{"formula": "scheelite LuNbO4", "sg": "I41/a", "case": "holes", "xc": "HSE06 with spin–orbit coupling", "thermoelectric power at room temperature and a carrier density of 1e+18 cm⁻³ [uV/K]": 717, "thermoelectric power at room temperature and a carrier density of 1e+19 cm⁻³ [uV/K]": 519, "thermoelectric power at room temperature and a carrier density of 1e+20 cm⁻³ [uV/K]": 326, "thermoelectric power at room temperature and a carrier density of 1e+21 cm⁻³ [uV/K]": 156}
{"formula": "δ-GeS₂", "case": "hole transport", "xc": "r²SCAN with spin–orbit coupling", "thermoelectric power at room temperature and a carrier density of 1e+18 cm⁻³ [uV/K]": 682, "thermoelectric power at room temperature and a carrier density of 1e+19 cm⁻³ [uV/K]": 484, "thermoelectric power at room temperature and a carrier density of 1e+20 cm⁻³ [uV/K]": 286, "thermoelectric power at room temperature and a carrier density of 1e+21 cm⁻³ [uV/K]": 87}
{"formula": "SrB2S4", "sg": "R-3", "case": "electrons", "xc": "HSE06 with spin–orbit coupling", "thermoelectric power at room temperature and a carrier density of 1e+18 cm⁻³ [uV/K]": -670, "thermoelectric power at room temperature and a carrier density of 1e+19 cm⁻³ [uV/K]": -472, "thermoelectric power at room temperature and a carrier density of 1e+20 cm⁻³ [uV/K]": -276, "thermoelectric power at room temperature and a carrier density of 1e+21 cm⁻³ [uV/K]": -100}
{"formula": "Ag₂ZnAlF₇ weberite", "case": "CB electrons", "xc": "HSE06 with spin–orbit coupling", "thermoelectric power at room temperature and a carrier density of 1e+18 cm⁻³ [uV/K]": -415, "thermoelectric power at room temperature and a carrier density of 1e+19 cm⁻³ [uV/K]": -224, "thermoelectric power at room temperature and a carrier density of 1e+20 cm⁻³ [uV/K]": -74}
{"formula": "Hf3Ir5B2", "sg": "P4/mbm", "case": "electrons", "xc": "r²SCAN with spin–orbit coupling", "remark": "The undoped crystal's own electrons and holes change the coefficient by 10 μV/K or more up to 10²¹ per cm³ at 300 K, up to 10²¹ at 600 K and up to 10²¹ at 900 K, and the second set's often at heavier doping and lower temperature too. Those values hang on the overlap, and on giving electrons and holes the same relaxation time. r2SCAN can close a real gap. HSE06 gives these bands no gap", "thermoelectric power at room temperature and a carrier density of 1e+18 cm⁻³ [uV/K]": 0, "thermoelectric power at room temperature and a carrier density of 1e+19 cm⁻³ [uV/K]": 0, "thermoelectric power at room temperature and a carrier density of 1e+20 cm⁻³ [uV/K]": 0, "thermoelectric power at room temperature and a carrier density of 1e+21 cm⁻³ [uV/K]": 0}
{"formula": "double perovskite Sr₂AlTaO₆", "sg": "#225", "case": "CB electrons", "xc": "HSE06 with spin–orbit coupling", "thermoelectric power at room temperature and a carrier density of 1e+18 cm⁻³ [uV/K]": -548, "thermoelectric power at room temperature and a carrier density of 1e+19 cm⁻³ [uV/K]": -352, "thermoelectric power at room temperature and a carrier density of 1e+20 cm⁻³ [uV/K]": -170, "thermoelectric power at room temperature and a carrier density of 1e+21 cm⁻³ [uV/K]": -59}
{"formula": "Ba₃MgSb₂O₉", "sg": "#194", "case": "CB electrons", "xc": "HSE06 with spin–orbit coupling", "thermoelectric power at room temperature and a carrier density of 1e+18 cm⁻³ [uV/K]": -372, "thermoelectric power at room temperature and a carrier density of 1e+19 cm⁻³ [uV/K]": -185, "thermoelectric power at room temperature and a carrier density of 1e+20 cm⁻³ [uV/K]": -59}
{"formula": "Bi₃O₄Cl", "sg": "#15", "case": "hole transport", "xc": "r²SCAN with spin–orbit coupling", "thermoelectric power at room temperature and a carrier density of 1e+18 cm⁻³ [uV/K]": 686, "thermoelectric power at room temperature and a carrier density of 1e+19 cm⁻³ [uV/K]": 488, "thermoelectric power at room temperature and a carrier density of 1e+20 cm⁻³ [uV/K]": 291, "thermoelectric power at room temperature and a carrier density of 1e+21 cm⁻³ [uV/K]": 111}
{"formula": "AlZrSbO₆", "sg": "#102", "case": "CB electrons", "xc": "HSE06 with spin–orbit coupling", "thermoelectric power at room temperature and a carrier density of 1e+18 cm⁻³ [uV/K]": -496, "thermoelectric power at room temperature and a carrier density of 1e+19 cm⁻³ [uV/K]": -300, "thermoelectric power at room temperature and a carrier density of 1e+20 cm⁻³ [uV/K]": -128, "thermoelectric power at room temperature and a carrier density of 1e+21 cm⁻³ [uV/K]": -42}
{"formula": "KTlCl₄", "sg": "#88", "case": "CB electrons", "xc": "HSE06 with spin–orbit coupling", "thermoelectric power at room temperature and a carrier density of 1e+18 cm⁻³ [uV/K]": -439, "thermoelectric power at room temperature and a carrier density of 1e+19 cm⁻³ [uV/K]": -246, "thermoelectric power at room temperature and a carrier density of 1e+20 cm⁻³ [uV/K]": -89, "thermoelectric power at room temperature and a carrier density of 1e+21 cm⁻³ [uV/K]": -40}
{"formula": "MgHfF₆", "sg": "#148", "case": "hole transport", "xc": "r²SCAN with spin–orbit coupling", "remark": "The holes are so heavy that they may hop rather than move in bands, which the calculation assumes", "thermoelectric power at room temperature and a carrier density of 1e+18 cm⁻³ [uV/K]": 841, "thermoelectric power at room temperature and a carrier density of 1e+19 cm⁻³ [uV/K]": 642, "thermoelectric power at room temperature and a carrier density of 1e+20 cm⁻³ [uV/K]": 444, "thermoelectric power at room temperature and a carrier density of 1e+21 cm⁻³ [uV/K]": 248}
{"formula": "La₂ScRhO₆", "sg": "#14", "case": "hole transport", "xc": "r²SCAN with spin–orbit coupling", "remark": "The holes are so heavy that they may hop rather than move in bands, which the calculation assumes", "thermoelectric power at room temperature and a carrier density of 1e+18 cm⁻³ [uV/K]": 708, "thermoelectric power at room temperature and a carrier density of 1e+19 cm⁻³ [uV/K]": 510, "thermoelectric power at room temperature and a carrier density of 1e+20 cm⁻³ [uV/K]": 316, "thermoelectric power at room temperature and a carrier density of 1e+21 cm⁻³ [uV/K]": 144}
{"formula": "Li₂CdSn", "sg": "#216", "case": "hole transport", "xc": "r²SCAN with spin–orbit coupling", "remark": "The undoped crystal's own electrons and holes change the coefficient by 10 μV/K or more up to 10²⁰ per cm³ at 300 K, up to 10²⁰ at 600 K and up to 10²⁰ at 900 K, and the second set's often at heavier doping and lower temperature too. Those values hang on the overlap, and on giving electrons and holes the same relaxation time. r2SCAN can close a real gap. HSE06 gives these bands no gap", "thermoelectric power at room temperature and a carrier density of 1e+18 cm⁻³ [uV/K]": 23, "thermoelectric power at room temperature and a carrier density of 1e+19 cm⁻³ [uV/K]": 26, "thermoelectric power at room temperature and a carrier density of 1e+20 cm⁻³ [uV/K]": 48, "thermoelectric power at room temperature and a carrier density of 1e+21 cm⁻³ [uV/K]": 18}
{"formula": "Ag₅AsSe₄", "sg": "#1", "case": "hole transport", "xc": "r²SCAN with spin–orbit coupling", "remark": "The undoped crystal's own electrons and holes change the coefficient by 10 μV/K or more up to 10¹⁸ per cm³ at 900 K, and the second set's often at heavier doping and lower temperature too. Those values hang on the gap, and on giving electrons and holes the same relaxation time. r2SCAN usually makes a gap too narrow. HSE06 gives these bands a gap of 1.52 eV", "thermoelectric power at room temperature and a carrier density of 1e+18 cm⁻³ [uV/K]": 539, "thermoelectric power at room temperature and a carrier density of 1e+19 cm⁻³ [uV/K]": 343, "thermoelectric power at room temperature and a carrier density of 1e+20 cm⁻³ [uV/K]": 161, "thermoelectric power at room temperature and a carrier density of 1e+21 cm⁻³ [uV/K]": 37}
{"formula": "YPtGe2", "sg": "Immm", "case": "electrons", "xc": "HSE06 with spin–orbit coupling", "thermoelectric power at room temperature and a carrier density of 1e+18 cm⁻³ [uV/K]": 4, "thermoelectric power at room temperature and a carrier density of 1e+19 cm⁻³ [uV/K]": 4, "thermoelectric power at room temperature and a carrier density of 1e+20 cm⁻³ [uV/K]": 4, "thermoelectric power at room temperature and a carrier density of 1e+21 cm⁻³ [uV/K]": 4}
{"formula": "Sr₃GeO", "sg": "#74", "case": "CB electrons", "xc": "HSE06 with spin–orbit coupling", "thermoelectric power at room temperature and a carrier density of 1e+18 cm⁻³ [uV/K]": -369, "thermoelectric power at room temperature and a carrier density of 1e+19 cm⁻³ [uV/K]": -187, "thermoelectric power at room temperature and a carrier density of 1e+20 cm⁻³ [uV/K]": -63}
{"formula": "beta-BiF₃", "case": "hole transport", "xc": "r²SCAN with spin–orbit coupling", "thermoelectric power at room temperature and a carrier density of 1e+18 cm⁻³ [uV/K]": 742, "thermoelectric power at room temperature and a carrier density of 1e+19 cm⁻³ [uV/K]": 544, "thermoelectric power at room temperature and a carrier density of 1e+20 cm⁻³ [uV/K]": 345, "thermoelectric power at room temperature and a carrier density of 1e+21 cm⁻³ [uV/K]": 149}
{"formula": "SrAl2S4", "sg": "Cccm", "case": "holes", "xc": "r²SCAN with spin–orbit coupling", "thermoelectric power at room temperature and a carrier density of 1e+18 cm⁻³ [uV/K]": 646, "thermoelectric power at room temperature and a carrier density of 1e+19 cm⁻³ [uV/K]": 449, "thermoelectric power at room temperature and a carrier density of 1e+20 cm⁻³ [uV/K]": 255, "thermoelectric power at room temperature and a carrier density of 1e+21 cm⁻³ [uV/K]": 88}
{"formula": "CsSH", "sg": "#87", "case": "hole transport", "xc": "HSE06 with spin–orbit coupling", "thermoelectric power at room temperature and a carrier density of 1e+18 cm⁻³ [uV/K]": 597, "thermoelectric power at room temperature and a carrier density of 1e+19 cm⁻³ [uV/K]": 401, "thermoelectric power at room temperature and a carrier density of 1e+20 cm⁻³ [uV/K]": 222, "thermoelectric power at room temperature and a carrier density of 1e+21 cm⁻³ [uV/K]": 108}
{"formula": "MgCd₄Te₅", "sg": "#119", "case": "hole transport", "xc": "HSE06 with spin–orbit coupling", "thermoelectric power at room temperature and a carrier density of 1e+18 cm⁻³ [uV/K]": 476, "thermoelectric power at room temperature and a carrier density of 1e+19 cm⁻³ [uV/K]": 282, "thermoelectric power at room temperature and a carrier density of 1e+20 cm⁻³ [uV/K]": 110, "thermoelectric power at room temperature and a carrier density of 1e+21 cm⁻³ [uV/K]": 27}
{"formula": "La₂W₂O₉", "sg": "#2", "case": "CB electrons", "xc": "r²SCAN with spin–orbit coupling", "remark": "The electrons are so heavy that they may hop rather than move in bands, which the calculation assumes", "thermoelectric power at room temperature and a carrier density of 1e+18 cm⁻³ [uV/K]": -678, "thermoelectric power at room temperature and a carrier density of 1e+19 cm⁻³ [uV/K]": -480, "thermoelectric power at room temperature and a carrier density of 1e+20 cm⁻³ [uV/K]": -284, "thermoelectric power at room temperature and a carrier density of 1e+21 cm⁻³ [uV/K]": -96}
{"formula": "NaAuF₄", "sg": "#140", "case": "CB electrons", "xc": "HSE06 with spin–orbit coupling", "thermoelectric power at room temperature and a carrier density of 1e+18 cm⁻³ [uV/K]": -747, "thermoelectric power at room temperature and a carrier density of 1e+19 cm⁻³ [uV/K]": -549, "thermoelectric power at room temperature and a carrier density of 1e+20 cm⁻³ [uV/K]": -351, "thermoelectric power at room temperature and a carrier density of 1e+21 cm⁻³ [uV/K]": -157}
{"formula": "Sb₄O₅Cl₂", "sg": "#14", "case": "hole transport", "xc": "r²SCAN with spin–orbit coupling", "thermoelectric power at room temperature and a carrier density of 1e+18 cm⁻³ [uV/K]": 428, "thermoelectric power at room temperature and a carrier density of 1e+19 cm⁻³ [uV/K]": 236, "thermoelectric power at room temperature and a carrier density of 1e+20 cm⁻³ [uV/K]": 86, "thermoelectric power at room temperature and a carrier density of 1e+21 cm⁻³ [uV/K]": 56}
{"formula": "WMoTe₄", "sg": "#35", "case": "CB electrons", "xc": "r²SCAN with spin–orbit coupling", "remark": "The undoped crystal's own electrons and holes change the coefficient by 10 μV/K or more up to 10¹⁹ per cm³ at 900 K, and the second set's often at heavier doping and lower temperature too. Those values hang on the gap, and on giving electrons and holes the same relaxation time. r2SCAN usually makes a gap too narrow. HSE06 gives these bands a gap of 1.07 eV", "thermoelectric power at room temperature and a carrier density of 1e+18 cm⁻³ [uV/K]": -573, "thermoelectric power at room temperature and a carrier density of 1e+19 cm⁻³ [uV/K]": -379, "thermoelectric power at room temperature and a carrier density of 1e+20 cm⁻³ [uV/K]": -207, "thermoelectric power at room temperature and a carrier density of 1e+21 cm⁻³ [uV/K]": -74}